First-principles data

- Mo2SiGe (P2/m): PET-OMAD-S (machine-learned potential) cell volume (4 atoms) 58.64 Å³
- TaRu5Al4 (P4/mmm): PET-OMat-S (machine-learned potential) unit cell volume (Z = 1) 141.3 Å³
- Rh6Zn3Al2Ga (Cmmm): HSE06 unit cell volume (24 atoms) 318.1 Å³, volume per atom 13.25 Å³
- Hf4Cu2AsP (Pm): r2SCAN volume of the conventional unit cell 135.1 Å³, number of formula units Z 1
- HoDy4Ni2Bi (I4/mcm): PBE unit cell volume (32 atoms) 795.5 Å³
- Fe2GeO4 (Pnma): r²SCAN+U unit cell volume 325.6 Å³, number of atoms in the cell 28
- RbCa2Ta3O10 (P4/mmm): r²SCAN+rVV10 unit cell volume (16 atoms) 227.4 Å³
- PbHg2ZnTe4 (P3m1): PET-OMat-S+D3(BJ) (machine-learned potential) conventional cell volume (8 atoms) 286.2 Å³